Computed values

Compound; Symmetry; System; Theory; Remark; Result
Cs2Ho2HfTe6; C2/m; -; HSE06 hybrid DFT; 4f levels left out; theoretical E_gap 1.4 eV
Fe2RhAu; C2/m; -; PBEsol+DMFT; -; "maximum PM-phase persistent d-shell moment 2.672 μB; largest instantaneous d-shell magnetic moment 2.860 μB"
CaGe4O9; C2; -; r2SCAN meta-GGA; -; elastic tensor component C46 -16.0 GPa
Ca2SeS; P4/nmm; electrons; HSE06 + spin-orbit coupling; -; "thermoelectric power (TEP) at 900 K with doping of 1e+18 per cubic centimetre -635 μV K⁻¹; thermoelectric power (TEP) at 900 K with doping of 1e+19 per cubic centimetre -437 μV K⁻¹; thermoelectric power (TEP) at 900 K with doping of 1e+20 per cubic centimetre -244 μV K⁻¹; thermoelectric power (TEP) at 900 K with doping of 1e+21 per cubic centimetre -89 μV K⁻¹"